DFT results

| crystal | space group | case | functional | result |
|---|---|---|---|---|
| MgMnPtO6 | P-31c | - | r²SCAN | E_hull 210 meV per atom; cohesive energy per atom 4.44 eV atom⁻¹; DOS(E_F) 0.40 per eV per atom; unenhanced Sommerfeld coefficient γ 8.55 mJ/(mol K²); ρ_calc 7.00 g/cm^3; E_form (SOC) -1.379 eV atom⁻¹ |
| Ca2PdAu | Fm-3m | - | PET-OMAD-S (machine-learned potential) | min. optical phonon freq. at Γ (imag. as negative) 56.89 1/cm; mean linear expansion coefficient α at 300 K 19.87 ppm/K; mode-averaged Grüneisen parameter at T = 300 K 1.870; C_P(T = 300 K) 99.80 J/(mol K); absolute entropy at 298.15 K 179.96 J/(mol K) |
| BaRhSn2Ge | I4mm | - | r²SCAN | E_hull 10 meV per atom; cohesive energy per atom 4.21 eV atom⁻¹; DOS(E_F) 0.44 per eV per atom; unenhanced Sommerfeld coefficient γ 5.25 mJ/(mol K²); ρ_calc 7.38 g/cm^3; E_form (SOC) -0.630 eV atom⁻¹ |
| YCoSb2 | P4/nmm | (101) face, 7.8 Å thin film | PBEsol+DMFT | Sommerfeld constant 14.464 mJ/(mol K²) |